Simulation summary

Compound, Symmetry, Method, Adsorption energy of intact H2O (r²SCAN) [eV]
intermetallic Ni4Pt5 (1 1 -3), C2/m, r2SCAN, -0.66
intermetallic SrBi3 (1 1 1), Pm-3m, r2SCAN, -0.69